We ran r2SCAN+U on monoclinic Mn₂Ti₃O₈ in C2/m (temp. 300 K) and found that its frequency at which the normalised accumulated lattice thermal conductivity reaches 50% is 66 cm⁻¹ and its frequency at which the normalised accumulated lattice thermal conductivity reaches 90% is 229 cm⁻¹.
We ran r2SCAN+rVV10 shifted to the HSE06 gap on orthorhombic CsCeCuS₃ in Cmcm and found that its long-wavelength refractive index is 2.46, its electronic dielectric constant is 6.06, its index of refraction at 589 nm is 3.08, its birefringence Δn at long wavelengths is 0.420, its birefringence at a wavelength of 589 nm is 1.084 and its direct optical absorption onset E_onset at 1 μm⁻¹ is 1.99 eV.
When monoclinic ordered SrGa₀.₅Al₀.₅ in P2₁/m is calculated with r²SCAN, the plasma energy ħω_p is 2.90 eV, the v_F,rms is 3.76 ×10⁵ m/s, the λ × ρ_0 is 23.6 ×10⁻¹⁶ Ω m², the smallest principal plasma frequency is 2.23 eV, the largest principal value of ω_p is 3.59 eV and the electrical resistivity times electron mean free path (ρ·λ) for transport along the best axis is 15.6 ×10⁻¹⁶ Ω m².
We ran r²SCAN on trigonal SrZrPd₂Sb₂ in P3̄m1 and found that its distance between the nearest palladium and antimony atoms is 2.71 angstrom, its distance between the nearest zirconium and palladium atoms is 2.88 angstrom and its distance between the nearest strontium and antimony atoms is 3.38 angstrom.
When monoclinic C₁₄H₁₅FeNO₂ in P2₁ is calculated with r2SCAN+rVV10, the number of 2p electrons per nitrogen atom in filled states is 3.7, the occupied N 2p band center relative to the valence band maximum is -3.79 eV, the number of 1s electrons per hydrogen atom in filled states is 0.7, the occupied H 1s band center relative to the valence band maximum is -6.61 eV, the number of 3d electrons per iron atom in filled states is 6.7 and the occupied Fe 3d band center relative to the valence band maximum is -0.59 eV.
When monoclinic TlYP₂S₆ in P2₁ is calculated with r²SCAN, the EFG V_zz (Tl) is -4.06 ×10²¹ V/m², the asymmetry parameter of the electric field gradient at Tl is 0.89, the EFG V_zz (Y) is 3.59 ×10²¹ V/m² and the asymmetry parameter of the electric field gradient at Y is 0.57.
When orthorhombic TiW in Pmm2 is calculated with r²SCAN, the electron-phonon coupling strength λ is 0.532 and the conduction-electron mean free path at room temperature is 2.495 nm.
We ran r2SCAN+rVV10 on tetragonal MgSnGeBr₆ in P4₂nm and found that its calculated bandgap is 2.38 eV.
When a chemically disordered alloy of CaTi₀.₇₅V₀.₂₅O₃ in Pnma is calculated with r2SCAN+U, the mixing energy is 2.4 meV per atom, the mixing enthalpy interaction parameter is 0.064 eV per shared site, the net spin magnetic moment per atom is 0.00 μ_B/atom, the calculated density is 4.10 g/cc and the (V − V_Vegard)/V_Vegard is 0.1 %.
We ran GGA-PBEsol on MoC in Immm and found that its V/N is 10.2 A^3/atom.
When orthorhombic CaBiGaB₂O₇ in Cmm2 (temp. 600 K) is calculated with r²SCAN, the cutoff frequency for 50% of the phonon heat transport in 100 nm grains is 69 cm⁻¹ and the cutoff frequency for 90% of the phonon heat transport in 100 nm grains is 435 cm⁻¹.
We ran MACE-MPA-0 (machine-learned potential) on orthorhombic Ir₃Ni₃Cd₂ in Pmmm and found that its Hill-averaged shear modulus G_H is 51.07 GPa, its E_VRH is 139.5 GPa, its Hill-averaged Poisson ratio is 0.366, its polycrystalline longitudinal sound velocity is 4.135 km/s, its transverse acoustic velocity v_T in polycrystalline form is 1.902 km/s and its Debye temperature from elastic wave velocities is 262.4 K.
We ran r2SCAN+rVV10 on orthorhombic CmPoCl in Pnma and found that its electron band mass is 0.73 m_0.
We ran LMBJ on monoclinic NaAlSe₂ in C2 ([010] axis strained uniaxially by -2.4%) and found that its calculated minimum direct energy gap is 5.045 eV.
When triclinic KPb₂CuF₈ in P1̄ is calculated with r²SCAN, the V/N is 16.8 A^3/atom.
We ran BEEF-vdW on CdZn4Se4Te in R3m (+2% biaxial strain in the (0001) plane, other dimensions held) and found that its strain energy E_s is 6.017 meV per atom and its average in-plane stress (tensile positive) is 1.934 GPa.